Within r²SCAN+rVV10, CaF2-type platinum dialuminide is found to have a magnetic moment of 0.00 μB/formula unit.

Ba2Cu3O4Cl2 in I4/mmm, #139 was studied in r²SCANh, where its magnetic moment per formula unit equals 1.00 μB.

LiNi5 in P-62m, #189 was studied in LAK (remark: another spin order may be lower), where its magnetic moment equals 3.45 μB per formula unit.

SnP4O12 in Pbcn, #60 was studied in DFT (r2SCAN), where its total magnetic moment equals 0.00 μB per formula unit.

ZrVS4 in P-3m1, #164 was studied in HSE06+D3(BJ) (remark: another spin order may be lower), where its magnetic moment equals 1.00 μB/formula unit.

Within r²SCAN+rVV10, RbIrPoO6 in P312, #149 (remark: other calculations of this phase find no net moment) is found to have a total spin moment of 2.00 μB/formula unit.

Within DFT (PBEsol), MoCrGe2S2 in P2/m, #10 (remark: not the ground state) is found to have a total magnetic moment per formula unit of 0.94 μB.

Within DFT (PBE), RhNbO4 in I4_1md, #109 is found to have a total magnetic moment per formula unit of 0.00 μB.